Computed values

[GAM] tetragonal ordered CdGe0.5Si0.5N2 in I-4, No. 82: unit-cell volume = 207.8 Å³, number of atoms in the cell = 16
[PBE+D3(BJ)] Mo3TiSe8 in Pmm2: cell volume V (12 atoms) = 238.4 Å³
[DFT (r2SCAN)] hexagonal Zr3N in P6_322, No. 182: unit cell volume = 146.5 Å³, number of formula units Z = 2
[DFT (r2SCAN)] monoclinic RbK(NO3)2 in C2/c, No. 15: unit-cell volume = 684.8 Å³, number of formula units Z = 4
[DFT (r2SCAN)] hexagonal Cs3B6H12S4Br in P6_3mc, No. 186: unit-cell volume (Z = 2) = 831.0 Å³
[rev-vdW-DF2] Zr2TaTe6 in C2/m: unit-cell volume (18 atoms) = 516.1 Å³, volume per atom = 28.67 Å³
[PET-OMat-S (machine-learned potential)] cubic NbCu7 in Fm-3m, No. 225: unit cell volume (32 atoms) = 415.8 Å³, volume per atom = 12.99 Å³
[HSE12s] CaNiC in P42/mmc: volume of the unit cell (6 atoms) = 94.16 Å³
[DFT (r2SCAN)] orthorhombic Ba2Rh3 in Fdd2, No. 43: unit cell volume = 978.4 Å³, number of formula units Z = 8
[DFT-PBEsol] CrB-type strontium monogermanide in Cmcm, No. 63: cell volume V (Z = 4) = 223.3 Å³
[hybrid DFT (HSE06)] SrRhIrGe2 in I-4m2: volume of the unit cell (Z = 2) = 188.9 Å³, volume per atom = 18.89 Å³
[DFT (r2SCAN)] orthorhombic ordered Mg0.5Zn0.5Te in Pmn2_1, No. 31: cell volume (8 atoms) = 249.1 Å³
[rev-vdW-DF2] orthorhombic ZrSBr in Pmmn, No. 59: cell volume (Z = 2) = 144.4 Å³
[DFT-PBEsol] alpha-cristobalite silica in P4_12_12, No. 92: volume of the conventional unit cell (Z = 4) = 177.6 Å³
[DFT (r2SCAN)] monoclinic LiAl4O5(OH)3 in Cm, No. 8: unit cell volume = 753.6 Å³, number of atoms in the cell = 96
[r2SCAN+U] monoclinic MgMn3O(PO4)3 in P2_1/m, No. 11: unit-cell volume (Z = 2) = 444.0 Å³, volume per atom = 11.10 Å³